Computed values

molybdenum ditelluride (Pa$\bar{3}$, no. 205) was studied in PET-OMat-S (machine-learned potential), where its cell volume V equals 305.7 Å³, its number of formula units Z equals 4 and its volume per atom equals 25.48 Å³.
Within r²SCAN, C2 Cd1 Na2 O6 (R$\bar{3}$, no. 148) is found to have a volume of the conventional unit cell (hexagonal axes) of 378.5 Å³, a number of atoms in the cell of 33 and a volume per atom of 11.47 Å³.
Within PBE+U, Ba2CrMnO6 (Fm-3m) is found to have a unit cell volume of 503.2 Å³, a number of atoms in the cell of 40 and a volume per atom of 12.58 Å³.
B2 Eu4 O9 (P$\bar{1}$, no. 2) was studied in r²SCAN, where its cell volume V equals 200.1 Å³ and its number of atoms in the cell equals 15.
Within r²SCAN, CeCo3Ni2 (P6/mmm) is found to have a volume of the conventional unit cell (Z = 1) of 82.02 Å³.
Within HSE, Sr$_{3}$FeBi$_{2}$O$_{9}$ (strontium iron bismuth oxide) (P$\bar{3}$m1, no. 164) is found to have a conventional cell volume of 211.7 Å³, a number of formula units Z of 1 and a volume per atom of 14.11 Å³.
seifertite (silica) was studied in GGA-PBEsol, where its unit cell volume (12 atoms) equals 92.50 Å³ and its volume per atom equals 7.708 Å³.
Mn$_{4}$N$_{3}$ (manganese nitride) (I4/mmm, no. 139) was studied in r²SCAN, where its volume of the conventional unit cell equals 141.5 Å³ and its number of formula units Z equals 2.
Within HSE, PbZn$_{2}$Te$_{3}$ (lead zinc telluride) (Imm2, no. 44) is found to have a unit cell volume of 411.6 Å³ and a number of atoms in the cell of 12.
ω-titanium was studied in GFN1-xTB (tight binding), where its unit-cell volume (3 atoms) equals 54.65 Å³ and its volume per atom equals 18.22 Å³.
LiInSnSb$_{2}$ (lithium indium tin antimonide) (P$\bar{4}$m2, no. 115) was studied in GGA-PBE, where its unit-cell volume (5 atoms) equals 172.2 Å³.
Within rVV10, Mo1 O6 Si1 Sn2 (R3, no. 146) is found to have a unit cell volume (hexagonal axes) of 455.6 Å³ and a number of atoms in the cell of 30.